Computed values

Compound, Symmetry, Theory, Remark, Result
monoclinic CaSi2O5, -, r2SCAN+D3, -, conventional cell volume 318.1 Å³; number of formula units Z 4
Li3Pt2In3 intermetallic, "R3m, rhombohedral", r²SCAN, -, unit cell volume (hexagonal axes) 403.2 Å³; number of formula units Z 3; volume per atom 16.80 Å³
SrInAs, P4/nmm, r2SCAN+rVV10, -, cell volume V (Z = 2) 180.8 Å³
Rb3BiF6, R3, SCAN+rVV10, -, "unit cell volume (hexagonal axes, Z = 3) 632.1 Å³; volume per atom 21.07 Å³"
BaTiO3, Amm2, rigid-ion Morse (force field), doubtful, volume of the unit cell 128.3 Å³; number of atoms in the cell 10; volume per atom 12.83 Å³
Mn2FeCoNi2, P3m1, PBEsol, -, volume of the conventional unit cell (6 atoms) 67.63 Å³; volume per atom 11.27 Å³
HfZrO4, P-4m2, rev-vdW-DF2, -, volume of the unit cell 66.97 Å³; number of atoms in the cell 6
Pd7H5, Immm, r²SCAN, -, unit cell volume (Z = 2) 233.5 Å³
BaCdSn intermetallic, "P63/mmc, hexagonal", PBEsol, -, volume of the unit cell (6 atoms) 196.0 Å³
L10 NiFe, -, PBEsol, -, volume of the conventional unit cell (2 atoms) 21.51 Å³
C4H5IN2O, P-1, r2SCAN+D3(BJ), -, unit-cell volume (26 atoms) 307.8 Å³
MgHfZn2 intermetallic, "P4/mmm, tetragonal", PET-OMat-S (machine-learned potential), -, unit cell volume (Z = 1) 71.39 Å³
TiGeO4, C2/m, PBEsol, -, volume of the unit cell 263.0 Å³; number of atoms in the cell 24
yttrium scandium indium nitride Y2ScInN4, "Cmmm, orthorhombic", HSE06, -, unit cell volume (16 atoms) 212.7 Å³; volume per atom 13.29 Å³
MgPd2Ag intermetallic, "F-43m, cubic", HSE06, -, conventional cell volume (16 atoms) 258.7 Å³
copper(I) chromite (CuCrO2), "R-3m, rhombohedral", r2SCAN+U, -, unit cell volume (hexagonal axes) 130.8 Å³; number of formula units Z 3; volume per atom 10.90 Å³